Calculations on InGaNSb (Cm) with PBEsol yield a cell volume of 157.3 Å³, a number of atoms in the cell of 8 and a volume per atom of 19.67 Å³.

With rev-vdW-DF2, we obtain for HgS (Pnma) a cell volume of 198.2 Å³, a number of formula units Z of 4 and a volume per atom of 24.78 Å³.